Q: What does revTPSS give for BaScSn [P4/nmm]?
A: The cell volume is 201.5 Å³ and the number of formula units Z is 2.

Task: estimate the r2SCAN+rVV10 result for V2Te3 [C2/m].
Answer: cell volume V 488.6 Å³ and number of formula units Z 4

Q: What does optB88-vdW give for BaCuTeF [P4/nmm]?
A: The cell volume V is 184.4 Å³ and the number of atoms in the cell is 8.

Q: What does r2SCAN+rVV10 give for ZrMoSe4 [Pmmn]?
A: The volume of the conventional unit cell (Z = 2) is 272.7 Å³ and the volume per atom is 22.73 Å³.

Q: What does r2SCAN+rVV10 give for C4H6O2S2 [P-1]?
A: The cell volume is 289.0 Å³ and the number of atoms in the cell is 28.

Task: estimate the PBEsol result for L12 AgAu3.
Answer: unit-cell volume 67.42 Å³ and number of atoms in the cell 4

Q: What does optPBE-vdW give for Pb3SnO [Pm-3m]?
A: The volume of the unit cell (Z = 1) is 133.5 Å³ and the volume per atom is 26.70 Å³.

Task: estimate the r2SCAN+U result for Cu3NiO4 [P-1].
Answer: cell volume V (Z = 3) 239.3 Å³

Task: estimate the PET-OMat-S (machine-learned potential) result for HfW2TiO8 [Pm] (remark: doubtful: it relaxed to a cell whose proportions differ from the given one's by over 8%).
Answer: conventional cell volume 144.5 Å³ and number of formula units Z 1

Task: estimate the rev-vdW-DF2 result for SnO [Cmce].
Answer: unit cell volume (Z = 8) 287.9 Å³

Task: estimate the r2SCAN result for V2Ru3In [P4/mmm].
Answer: unit cell volume 86.80 Å³ and number of formula units Z 1

Q: What does PBEsol give for AlAsO4 [I-4]?
A: The unit-cell volume is 196.0 Å³ and the number of formula units Z is 2.